Crystal  Space group  Method  Result
monoclinic GdHOSe  P21/m  r2SCAN meta-GGA  elastic constant C44 27.1 GPa; elastic constant C55 27.7 GPa; elastic constant C66 21.8 GPa; elastic constant C15 2.1 GPa; elastic constant C25 4.3 GPa; elastic constant C35 -0.5 GPa
orthorhombic GaGe2Ni8  Immm  r2SCAN meta-GGA  elastic constant C44 108 GPa; elastic constant C55 88.9 GPa; elastic constant C66 109 GPa
La2MgWO6  P-1  r2SCAN+U  elastic constant C11 224 GPa; elastic constant C12 89.9 GPa; elastic constant C13 128 GPa; elastic constant C22 259 GPa; elastic constant C23 114 GPa; elastic constant C33 280 GPa
monoclinic Mn8ScTa3  Cm  r2SCAN meta-GGA  elastic constant C11 229 GPa; elastic constant C12 26.8 GPa; elastic constant C13 43.3 GPa; elastic constant C22 223 GPa; elastic constant C23 13.3 GPa; elastic constant C33 231 GPa
CaMg2SbAs  P3m1  r2SCAN+rVV10 and r2SCAN  elastic constant C11 97.4 GPa; elastic constant C12 33.7 GPa; elastic constant C13 25.2 GPa; elastic constant C33 85.3 GPa; elastic constant C44 38.0 GPa; elastic constant C14 1.7 GPa
NbNi3  Pmmn  r2SCAN meta-GGA  elastic constant C44 89.2 GPa; elastic constant C55 68.4 GPa; elastic constant C66 55.6 GPa
C18H32MnN2O8P2  P-1  r2SCAN+rVV10  elastic constant C24 -1.6 GPa; elastic constant C25 2.2 GPa; elastic constant C26 -7.0 GPa; elastic constant C34 3.5 GPa; elastic constant C35 -22.4 GPa; elastic constant C36 -4.2 GPa
Y2Pt4ZnSi3  P-4m2  r2SCAN meta-GGA  elastic constant C11 226 GPa; elastic constant C12 95.9 GPa; elastic constant C13 145 GPa; elastic constant C33 227 GPa; elastic constant C44 59.2 GPa; elastic constant C66 7.5 GPa
Mg5Au4Ga4  I4/m  r2SCAN meta-GGA  elastic constant C16 -14.6 GPa
orthorhombic CuSiTi  Pnma  r2SCAN meta-GGA  elastic constant C44 113 GPa; elastic constant C55 77.3 GPa; elastic constant C66 98.4 GPa
HfCrMn  Imma  r2SCAN meta-GGA  elastic constant C11 241 GPa; elastic constant C12 17.1 GPa; elastic constant C13 49.7 GPa; elastic constant C22 255 GPa; elastic constant C23 47.0 GPa; elastic constant C33 154 GPa
BaCu2CoSe4  Ama2  r2SCAN meta-GGA  elastic constant C11 79.4 GPa; elastic constant C12 34.9 GPa; elastic constant C13 37.3 GPa; elastic constant C22 66.5 GPa; elastic constant C23 31.7 GPa; elastic constant C33 70.0 GPa
orthorhombic AlNaP2S6  Fdd2  r2SCAN meta-GGA  elastic constant C44 21.3 GPa; elastic constant C55 7.1 GPa; elastic constant C66 17.6 GPa
Sr4Zn3Ga  Pmm2  r2SCAN meta-GGA  elastic constant C11 62.9 GPa; elastic constant C12 17.2 GPa; elastic constant C13 16.2 GPa; elastic constant C22 41.8 GPa; elastic constant C23 25.2 GPa; elastic constant C33 37.0 GPa
monoclinic Se2Te  C2/m  r2SCAN+rVV10  elastic constant C44 19.6 GPa; elastic constant C55 7.1 GPa; elastic constant C66 6.2 GPa; elastic constant C15 2.7 GPa; elastic constant C25 -7.4 GPa; elastic constant C35 -9.1 GPa
triclinic AgH3C5O3S  P-1  r2SCAN meta-GGA  elastic constant C24 -11.6 GPa; elastic constant C25 2.1 GPa; elastic constant C26 2.4 GPa; elastic constant C34 -10.4 GPa; elastic constant C35 14.1 GPa; elastic constant C36 2.6 GPa